DFT results

Calculations on Y2Mg2In in R-3m with DFT (r2SCAN) yield a V_zz(Y) of -3.52 ×10²¹ V/m², an yttrium electric field gradient (EFG) asymmetry parameter of 0.00, a V_zz(Mg) of 0.76 ×10²¹ V/m², a magnesium electric field gradient (EFG) asymmetry parameter of 0.00, an absolute value of eQV_zz/h at the magnesium nucleus of 3.65 MHz and a highest ν_NQR(Mg) of 1.09 MHz.
Calculations on HfW3C2As2 in P3m1 with MACE-MPA-0 (machine-learned potential) yield a wavenumber of the lowest-lying optical phonon at the Brillouin zone centre (negative if imaginary) of 51.55 cm⁻¹.
With r2SCAN+rVV10 with HSE06 band edges, we obtain for I4/mmm PbF4(001) on P42/mnm MgF2(100) a valence band discontinuity ΔE_v (positive if higher in PbF4) of 0.909 eV and a conduction band discontinuity ΔE_c (positive if higher in PbF4) of -4.97 eV.
With r2SCAN+rVV10 with HSE06 band edges, we obtain for Sr3P4(110) [Fdd2] covered by Ni3S2(10-11) [R32] (remark: this method failed a lab check: a barrier's change between two metals on one substrate) an electron injection barrier of 0.434 eV and a hole injection barrier of 1.07 eV.
Calculations on LaAg2Zn3 in Cmcm with DFT (r2SCAN) yield an interband part of Im ε(ω) at a photon energy of 3 eV of 8.1 and an interband part of Im ε(ω) at a photon energy of 5 eV of 5.8.
With r2SCAN+U, we obtain for vanadium dioxide in C2/m a stiffness coefficient c44 of 63.4 GPa, a stiffness coefficient c55 of 87.1 GPa, a stiffness coefficient c66 of 41.7 GPa, a stiffness coefficient c15 of -8.3 GPa, a stiffness coefficient c25 of 5.3 GPa and a stiffness coefficient c35 of 12.8 GPa.
Calculations on NaMgMnBr5 in C2/c with r2SCAN+U+rVV10 yield a convex hull distance ΔE_hull of 86 meV per atom and a crystal density of 3.60 g/cm^3.
Calculations on Ni5Si in P-62m (uniaxially strained by +2.25% along [11-20]) with vdW-DF3-opt2 yield a density of states within about 0.2 eV of the Fermi energy of 1.234 states/eV per atom.
Calculations on Li2SrVCl6 in R3 with r2SCAN+U shifted to the HSE06 gap yield a n(0) of 1.71, a high-frequency dielectric constant of 2.91, a refractive index n (λ = 589 nm) of 1.73, a long-wavelength birefringence of 0.004, an optical birefringence at 589 nm of 0.004 and a V_d of 48.
With r2SCAN+rVV10, we obtain for TiMnS4 in P2/m a density of states within about 0.4 eV of the Fermi energy of 0.171 states/eV per atom, an electron spin polarization in an energy window around E_F of 34.49 % and a largest local magnetic moment (spin contribution) of 3.048 μ_B.
Calculations on MoSeS/ZrSeS bilayer with r2SCAN+rVV10 with HSE06 band edges (remark: this method failed a lab check: barrier for holes) yield a valence band discontinuity ΔE_v (positive if higher in ZrSeS) of 0.060 eV.
With DFT (r2SCAN), we obtain for Ba3Cu2Au4 in C2/m a V_zz(Cu) of 5.80 ×10²¹ V/m², a copper electric field gradient (EFG) asymmetry parameter of 0.07, an absolute value of eQV_zz/h at the copper nucleus of 30.8 MHz and a highest ν_NQR(Cu) of 15.4 MHz.